{"compound": "titanium tin oxide (Ti3SnO8)", "space_group": "Immm", "method": "HSE06 hybrid DFT", "theoretical bandgap energy [eV]": 3.4}